First-principles data

compound & symmetry & theory & result \\
\hline
AlAgK₂H₆ & I4/mmm, no. 139 & r²SCAN & unit cell volume 251.2 Å³; number of formula units Z 2 \\
InAs₃O₆ & P-1, no. 2 & HSE & unit cell volume 367.8 Å³; number of formula units Z 2; volume per atom 18.39 Å³ \\
PbH₂S₂ & P-3m1, no. 164 & DFT-LDA & unit cell volume (Z = 1) 96.93 Å³ \\
WLi₂O₄ & Fd-3m, no. 227 & r²SCAN & unit cell volume 602.0 Å³; number of formula units Z 8 \\